Computed values

Compound & Space group & Method & Result \\
\hline
AmCd3P3 & P63/mmc & DFT-r2SCAN & largest spin magnetic moment in an atom-centered sphere 6.11 Bohr magnetons; average spin splitting in the highest 1 eV of occupied states 0.004 eV; average spin splitting in the lowest 1 eV of unoccupied states 0.004 eV; highest degree of spin polarisation of an electric current 0.0 %; min E(other magnetic orders) − min E(altermagnetic orders) 0.0 meV per magnetic atom \\
film of ZrS$_{3}$ (001) on cubic ZnS (110) & - & r²SCAN+rVV10 & work of separation (WoS) 0.325 J/m²; shortest interatomic distance across the interface 2.89 Å; potential step due to the interface dipole -0.821 eV \\
rhombohedral Ca$_{3}$Te$_{2}$ & R$\bar{3}$m & DFT-HSE06 & computed E$_{gap}$ with SO coupling 0.00 eV \\
tetragonal CrPd$_{2}$Pt & P4/mmm & DFT-r2SCAN & absolute value of the spin moment μ$_{S}$ at the Cr site (SOC included) 3.37 Bohr magnetons \\